Simulation summary

- CaCu3Ni4O12 (space group Im-3, No. 204): r²SCAN+U (remark: metallic, and in good metals electrons carry most of the heat) bulk over shear modulus 2.02, longitudinal sound speed 7.33 km/s, transverse sound speed 4.00 km/s, mean sound speed 4.46 km/s, Debye temperature 635 K, minimum lattice thermal conductivity 1.9 W/(m K)
- NaEuAsS4 (space group Ama2, No. 40): r2SCAN meta-GGA bulk over shear modulus 1.87, longitudinal sound speed 3.87 km/s, transverse sound speed 2.16 km/s, mean sound speed 2.40 km/s, Debye temperature 248 K, minimum lattice thermal conductivity 0.55 W/(m K)
- SrB4Se7 (space group Pmn21, No. 31): r2SCAN meta-GGA bulk over shear modulus 1.35, longitudinal sound speed 4.74 km/s, transverse sound speed 2.89 km/s, mean sound speed 3.19 km/s, Debye temperature 354 K, minimum lattice thermal conductivity 0.81 W/(m K)
- Mg2CrPt9 (space group P4/mmm): r2SCAN meta-GGA (remark: metallic, and in good metals electrons carry most of the heat) bulk over shear modulus 2.37, longitudinal sound speed 4.42 km/s, transverse sound speed 2.29 km/s, mean sound speed 2.57 km/s, Debye temperature 310 K, minimum lattice thermal conductivity 0.82 W/(m K)
- SrCa2Zn2In2 (space group R-3m): r2SCAN meta-GGA (remark: metallic, and in good metals electrons carry most of the heat) bulk over shear modulus 1.33, longitudinal sound speed 3.94 km/s, transverse sound speed 2.42 km/s, mean sound speed 2.67 km/s, Debye temperature 261 K, minimum lattice thermal conductivity 0.53 W/(m K)
- La2ZnPdO6 (space group R-3, No. 148): r2SCAN meta-GGA bulk over shear modulus 2.88, longitudinal sound speed 5.75 km/s, transverse sound speed 2.80 km/s, mean sound speed 3.15 km/s, Debye temperature 405 K, minimum lattice thermal conductivity 1.2 W/(m K)
- BaHfN2 (space group P4/nmm, No. 129): r2SCAN meta-GGA bulk over shear modulus 2.50, longitudinal sound speed 4.65 km/s, transverse sound speed 2.38 km/s, mean sound speed 2.66 km/s, Debye temperature 303 K, minimum lattice thermal conductivity 0.76 W/(m K)
- SrCu2(BO3)2 (space group I-42m, No. 121): r2SCAN meta-GGA bulk over shear modulus 2.49, longitudinal sound speed 5.44 km/s, transverse sound speed 2.79 km/s, mean sound speed 3.12 km/s, Debye temperature 403 K, minimum lattice thermal conductivity 1.2 W/(m K)
- MoF5 (space group C2/m, No. 12): r²SCAN+U+rVV10 bulk over shear modulus 1.30, longitudinal sound speed 3.03 km/s, transverse sound speed 1.87 km/s, mean sound speed 2.06 km/s, Debye temperature 259 K, minimum lattice thermal conductivity 0.67 W/(m K)
- Sc8AsSe3S4 (space group R-3m, No. 166): r2SCAN meta-GGA (remark: metallic, and in good metals electrons carry most of the heat) bulk over shear modulus 1.72, longitudinal sound speed 6.24 km/s, transverse sound speed 3.57 km/s, mean sound speed 3.97 km/s, Debye temperature 442 K, minimum lattice thermal conductivity 1.0 W/(m K)
- PtGeTe (space group Pca21, No. 29): r2SCAN meta-GGA bulk over shear modulus 1.65, longitudinal sound speed 4.53 km/s, transverse sound speed 2.62 km/s, mean sound speed 2.91 km/s, Debye temperature 315 K, minimum lattice thermal conductivity 0.72 W/(m K)
- Sr3GeO5 (space group P-43m, No. 215): r2SCAN meta-GGA bulk over shear modulus 2.64, longitudinal sound speed 5.42 km/s, transverse sound speed 2.72 km/s, mean sound speed 3.05 km/s, Debye temperature 356 K, minimum lattice thermal conductivity 0.93 W/(m K)
- Ba2Zn4Ge3Bi (space group P-4m2, No. 115): r2SCAN meta-GGA (remark: metallic, and in good metals electrons carry most of the heat) bulk over shear modulus 1.88, longitudinal sound speed 3.74 km/s, transverse sound speed 2.08 km/s, mean sound speed 2.32 km/s, Debye temperature 242 K, minimum lattice thermal conductivity 0.54 W/(m K)
- HfZrP2 (space group P-6m2, No. 187): r2SCAN meta-GGA (remark: metallic, and in good metals electrons carry most of the heat) bulk over shear modulus 1.67, longitudinal sound speed 5.94 km/s, transverse sound speed 3.42 km/s, mean sound speed 3.80 km/s, Debye temperature 429 K, minimum lattice thermal conductivity 1.0 W/(m K)
- Zr2NiPdCu2Al2 (space group P-4m2): r2SCAN meta-GGA (remark: metallic, and in good metals electrons carry most of the heat) bulk over shear modulus 3.58, longitudinal sound speed 5.37 km/s, transverse sound speed 2.42 km/s, mean sound speed 2.73 km/s, Debye temperature 329 K, minimum lattice thermal conductivity 0.93 W/(m K)
- Au3Ge2Sb2 (space group C2/m): r2SCAN meta-GGA (remark: metallic, and in good metals electrons carry most of the heat) bulk over shear modulus 4.55, longitudinal sound speed 3.04 km/s, transverse sound speed 1.25 km/s, mean sound speed 1.42 km/s, Debye temperature 149 K, minimum lattice thermal conductivity 0.38 W/(m K)
- La6GeS5 (space group C2/m): r²SCAN+rVV10 (remark: metallic, and in good metals electrons carry most of the heat) bulk over shear modulus 1.81, longitudinal sound speed 4.99 km/s, transverse sound speed 2.81 km/s, mean sound speed 3.13 km/s, Debye temperature 314 K, minimum lattice thermal conductivity 0.67 W/(m K)
- YScPdAu (space group Amm2): r2SCAN meta-GGA (remark: metallic, and in good metals electrons carry most of the heat) bulk over shear modulus 3.53, longitudinal sound speed 3.94 km/s, transverse sound speed 1.78 km/s, mean sound speed 2.01 km/s, Debye temperature 216 K, minimum lattice thermal conductivity 0.54 W/(m K)
- MgAl2SnO6 (space group R3): r2SCAN meta-GGA bulk over shear modulus 1.72, longitudinal sound speed 8.48 km/s, transverse sound speed 4.85 km/s, mean sound speed 5.39 km/s, Debye temperature 753 K, minimum lattice thermal conductivity 2.2 W/(m K)
- K2PdP2S6 (space group Pnma, No. 62): r²SCAN+rVV10 bulk over shear modulus 1.83, longitudinal sound speed 3.33 km/s, transverse sound speed 1.87 km/s, mean sound speed 2.08 km/s, Debye temperature 213 K, minimum lattice thermal conductivity 0.46 W/(m K)
- C5H16Cl2MgO9P2 (space group P-1, No. 2): r²SCAN+rVV10 bulk over shear modulus 1.94, longitudinal sound speed 3.78 km/s, transverse sound speed 2.09 km/s, mean sound speed 2.32 km/s, Debye temperature 323 K, minimum lattice thermal conductivity 0.96 W/(m K)
- Sr5Zn2Al (space group I4/mcm, No. 140): r2SCAN meta-GGA (remark: metallic, and in good metals electrons carry most of the heat) bulk over shear modulus 1.72, longitudinal sound speed 3.52 km/s, transverse sound speed 2.01 km/s, mean sound speed 2.23 km/s, Debye temperature 201 K, minimum lattice thermal conductivity 0.38 W/(m K)
- MnGa2SbO8 (space group Cmmm, No. 65): r²SCAN+U (remark: metallic, and in good metals electrons carry most of the heat) bulk over shear modulus 2.05, longitudinal sound speed 7.59 km/s, transverse sound speed 4.13 km/s, mean sound speed 4.61 km/s, Debye temperature 631 K, minimum lattice thermal conductivity 1.9 W/(m K)
- C14H6Cl2CuN2O8 (space group P-1, No. 2): r²SCAN+rVV10 bulk over shear modulus 2.90, longitudinal sound speed 3.35 km/s, transverse sound speed 1.63 km/s, mean sound speed 1.83 km/s, Debye temperature 238 K, minimum lattice thermal conductivity 0.70 W/(m K)
- Zr2Co2Ir (space group Immm): r2SCAN meta-GGA (remark: metallic, and in good metals electrons carry most of the heat) bulk over shear modulus 3.95, longitudinal sound speed 4.84 km/s, transverse sound speed 2.10 km/s, mean sound speed 2.38 km/s, Debye temperature 282 K, minimum lattice thermal conductivity 0.80 W/(m K)
- ZnH2C4O4 (space group C2/c, No. 15): r2SCAN meta-GGA bulk over shear modulus 1.40, longitudinal sound speed 3.55 km/s, transverse sound speed 2.15 km/s, mean sound speed 2.37 km/s, Debye temperature 318 K, minimum lattice thermal conductivity 0.89 W/(m K)
- Zr3Co2RhGa3 (space group P-62m, No. 189): r2SCAN meta-GGA (remark: metallic, and in good metals electrons carry most of the heat) bulk over shear modulus 2.26, longitudinal sound speed 5.41 km/s, transverse sound speed 2.85 km/s, mean sound speed 3.19 km/s, Debye temperature 377 K, minimum lattice thermal conductivity 0.97 W/(m K)
- Ni3IrTe8 (space group C2/m): r²SCAN+rVV10 (remark: metallic, and in good metals electrons carry most of the heat) bulk over shear modulus 1.88, longitudinal sound speed 3.30 km/s, transverse sound speed 1.84 km/s, mean sound speed 2.05 km/s, Debye temperature 214 K, minimum lattice thermal conductivity 0.48 W/(m K)
- W3MoSe4S4 (space group P3m1, No. 156): r²SCAN+rVV10 bulk over shear modulus 1.40, longitudinal sound speed 3.74 km/s, transverse sound speed 2.26 km/s, mean sound speed 2.50 km/s, Debye temperature 278 K, minimum lattice thermal conductivity 0.64 W/(m K)
- ScNbGe (space group P4/nmm, No. 129): r2SCAN meta-GGA (remark: metallic, and in good metals electrons carry most of the heat) bulk over shear modulus 2.73, longitudinal sound speed 5.40 km/s, transverse sound speed 2.68 km/s, mean sound speed 3.01 km/s, Debye temperature 335 K, minimum lattice thermal conductivity 0.84 W/(m K)
- SrF3 (space group Cmcm, No. 63): r2SCAN meta-GGA bulk over shear modulus 2.84, longitudinal sound speed 4.74 km/s, transverse sound speed 2.32 km/s, mean sound speed 2.61 km/s, Debye temperature 319 K, minimum lattice thermal conductivity 0.88 W/(m K)
- NaSb3F10 (space group P63, No. 173): r2SCAN meta-GGA bulk over shear modulus 1.88, longitudinal sound speed 2.99 km/s, transverse sound speed 1.67 km/s, mean sound speed 1.86 km/s, Debye temperature 219 K, minimum lattice thermal conductivity 0.55 W/(m K)